DFT results

| compound | space group | theory | remark | result |
|---|---|---|---|---|
| GaNiSc₂ | P4/mmm | LDA | - | density of states N(E) averaged over approximately EF ± 0.2 eV 0.624 states/eV per atom; Fermi velocity averaged over the Fermi surface 3.651 10⁵ m/s |
| ZnAsF5 | C2/c | r²SCAN | - | upper limit of the phonon spectrum 661 cm⁻¹; frequency of the uppermost LO branch as q → 0 661 cm⁻¹; centroid of the phonon DOS 259 cm⁻¹; first-moment Debye temperature 497 K; widest phononic band gap 0 cm⁻¹; zero-point energy (ZPE) 48.1 meV atom⁻¹ |
| Ba2BiO4 | P1 | r²SCAN + spin-orbit coupling | The undoped crystal's own electrons and holes change the coefficient by 10 μV/K or more up to 10¹⁹ per cm³ at 300 K, up to 10²⁰ at 600 K and up to 10²⁰ at 900 K, and the second set's often at heavier doping and lower temperature too. Those values, of which some even have their sign reversed, hang on the gap, and on giving electrons and holes the same relaxation time. r2SCAN usually makes a gap too narrow. HSE06 gives these bands a gap of 0.59 eV | Seebeck coefficient S (undoped, DOS scattering, 300 K) -162 μV/K; Seebeck coefficient S (undoped, DOS scattering, 600 K) -90 μV/K; Seebeck coefficient S (undoped, DOS scattering, 900 K) -75 μV/K |
| AuYSe₂ | Pc | HSE | - | calculated direct band gap 1.48 eV; calculated energy gap including spin-orbit interaction 1.03 eV; calculated minimum vertical band gap in the presence of SOC 1.39 eV |